Crystal	Space group	System	Theory	Remark	Result
manganese nickel germanide Mn₃Ni₇Ge₂	I4/mmm	(118) facet	r2SCAN	-	surface formation energy 1.76 J/m²
InP(100) (F4̄3m)/InGaP₂(001) (P4̄m2) [zincblende (100)], lattice match 4	-	-	r²SCAN+rVV10 with dielectric-dependent hybrid r²SCAN band edges	not checked against measurements	valence band discontinuity ΔEv (positive if higher in InP) -0.03 eV; conduction band discontinuity ΔEc (positive if higher in InP) -0.39 eV
zirconium nitride ZrN	P6₃/mmc	-	r2SCAN	-	decomposition energy (negative if stable) 59 meV atom⁻¹; density of states at the Fermi energy 0.25 per eV per atom
MgGaAlO4	P4122	-	r2SCAN	-	theoretical minimum direct energy gap 4.50 eV
amorphous HfO2	-	interstitial Ag, mean over sites	HSE06	this method missed its lab check; a learned potential made the glass	vertical charge transition level above the VBM, charge +2 to +1 2.04 eV; vertical (Franck–Condon) +2 → +1 transition level below the CBM 3.58 eV; vertical charge transition level above the VBM, charge 0 to +1 3.16 eV; vertical (Franck–Condon) 0 → +1 transition level below the CBM 2.45 eV
H₂NpRuSb	Cmcm	-	HSE06	-	theoretical band-gap energy 0.00 eV
BiCuGe₂O₆	C2/c	-	r²SCAN shifted to the HSE06 gap+SOC	-	refractive index n at 31° from [100] (λ = 589 nm) 2.08; index of refraction along b at a wavelength of 589 nm 2.21; refractive index at 10° from [001] at a wavelength of 589 nm 2.28
RuRh8	I4/mmm	-	r2SCAN	-	rigidity modulus 173 GPa; elastic modulus 433 GPa
L12 AlNi₃	-	-	PET-OMat-S (machine-learned potential)	-	volume per atom 11.2 Å3/atom
C₆H₈CdN₁₀O₄	C2/c	-	r²SCAN+rVV10	-	elastic tensor component C46 1.0 GPa
Hf4ZrZn	P4/mmm	-	r2SCAN	-	ρλ along the worst axis 20.4 ×10⁻¹⁶ Ω m²
half-Heusler AuMgSn	-	-	r2SCAN	-	smallest eigenvalue of the plasma frequency tensor 6.78 eV; ratio of the two largest principal plasma energies (smaller/larger) 1; solar absorptance of a flat surface 34 %; visible light transmittance of a film 10 nm thick 69 %; −Re(ε)/Im(ε) at a wavelength of 633 nm 1.34; 633 nm reflectivity 62 %
iron nickel boride FeNiB	Fmmm	-	r2SCAN	-	magnetic moment 0.81 Bohr magnetons per atom
thallium copper chromium bromide Tl₂CuCrBr₆	Fm3̄m	-	r²SCAN+U+rVV10	-	main component Vzz of the EFG tensor at Cr 0.32 ×10²¹ V/m²; asymmetry parameter η of the Cr EFG tensor 0.00; size of the Cr NMR quadrupolar coupling CQ 1.15 MHz; highest pure quadrupole resonance frequency of chromium 0.575 MHz; main component Vzz of the EFG tensor at Br 31.1 ×10²¹ V/m²; asymmetry parameter η of the Br EFG tensor 0.00
Mg₈IrAg₂ intermetallic	Immm	-	r2SCAN	-	Ir 5d electron count per atom (filled states) 8.7; EF-referenced center of mass of the occupied Ir 5d partial DOS -2.24 eV; Ag 4d electron count per atom (filled states) 9.9; EF-referenced center of mass of the occupied Ag 4d partial DOS -5.57 eV
OSe₃Te	P1	electrons	HSE06+SOC	-	Seebeck coefficient (1e+18 cm⁻³ doping, 900 K) -744 uV/K; Seebeck coefficient (1e+19 cm⁻³ doping, 900 K) -546 uV/K; Seebeck coefficient (1e+20 cm⁻³ doping, 900 K) -347 uV/K; Seebeck coefficient (1e+21 cm⁻³ doping, 900 K) -147 uV/K
I₃NbS	C2	-	r²SCAN+rVV10	-	density ρ 4.74 g/cm³; decomposition energy (negative if stable) 58 meV atom⁻¹; atomization energy per atom 3.48 eV per atom
LuIr₂(100) (Fd3̄m)/ZrO₂(100) (Pca2₁)	-	-	r²SCAN+rVV10	this method failed a lab check: work of separation	work of separation 2.30 J/m²
Pt₂S₃Se₂TaTe	Cm	-	HISS	doubtful: it includes the strain energy of another functional's geometry	excess enthalpy over a mechanical mixture of Cm TaPt₂S₃Se₃ and Cm TaPt₂S₃Te₃ -37.29 meV atom⁻¹
C8H6BrN3O2	P-1	-	r²SCAN+rVV10	-	valence-band separation Ev1 − Ev2 0.17 eV
Cs2VBr4Cl2	Fmmm	-	HSE06	-	magnitude of the largest V magnetic moment within atomic spheres 0.97 Bohr magnetons
B₅N₄P	I4̄	under uniaxial strain of +2.4% in the [001] direction	TASK	-	theoretical band-gap energy 3.61 eV
Ni(001)/rock salt-structured NaCl(001)	-	-	r²SCAN+rVV10	this method failed a lab check: a work of adhesion's change between two substrates	work of separation 0.54 J/m²; metal–substrate work of adhesion Wa (not exceeding 2σ_metal) 0.54 J/m²; Young–Dupré contact angle 145 °
B1 CdO	-	+2% biaxial strain in (001), no Poisson relaxation	r2SCAN	-	avg. NN distance rNN 2.353 Å; min. O–1NN distance 2.353 Å; distance from O to its farthest first-shell neighbor 2.400 Å
Pt₄CuGa intermetallic	C2/m	-	r2SCAN	-	Fermi-level DOS projected onto Pt 5d orbitals (per eV per Pt atom) 0.46; Fermi-level DOS projected onto Cu 3d orbitals (per eV per Cu atom) 0.24; Fermi-level DOS projected onto Ga 4s orbitals (per eV per Ga atom) 0.053; Fermi-level DOS projected onto Ga 4p orbitals (per eV per Ga atom) 0.16
ordered Hg₀.₇₅Zn₀.₂₅Cl₂	R3̄m	-	r²SCAN+rVV10	-	volume per atom 24.4 Å3/atom
copper magnesium indium sulfide CuMg₂InS₄	I4̄2m	-	DD-r²SCANH with spin-orbit coupling	-	excess of the smallest direct bandgap over the fundamental bandgap at the DD-r2SCANH level 0.00 eV
Al₈O₁₄Si	Pmc2₁	-	r2SCAN	-	high-frequency dielectric constant ε∞ 2.64; phonon contribution to the static permittivity 3.64; index of refraction 1.62; birefringence δ 0.026; sub-gap reflectivity R 0.056; clamped-ion polarisability 21.9 Å³ per formula unit
BaCaMg4Sb4	Cmmm	1 + 1 superlattice	PBEsol	doubtful: the gap is so narrow that the bands may be crossed or inverted	theoretical band-gap energy 0.09 eV
palladium aluminum silicide Pd₂AlSi	P2₁/c	-	PET-MAD-S 1.6 (machine-learned potential)	-	volume per atom 15.1 Å3/atom
glassy Te₀.₆₆Ge₀.₁₈Se₀.₁₆	-	-	r²SCAN+rVV10	a learned potential made the glass	specific heat capacity in the harmonic approximation at 100 K 0.179 kJ/(kg K); specific heat capacity in the harmonic approximation at 150 K 0.202 kJ/(kg K); specific heat capacity in the harmonic approximation at 200 K 0.212 kJ/(kg K); specific heat capacity in the harmonic approximation at 250 K 0.217 kJ/(kg K); specific heat capacity in the harmonic approximation at 300 K 0.220 kJ/(kg K); specific heat capacity in the harmonic approximation at 400 K 0.223 kJ/(kg K)
ScIn2F5	C2/c	-	r2SCAN	-	valence-band separation Ev1 − Ev2 0.12 eV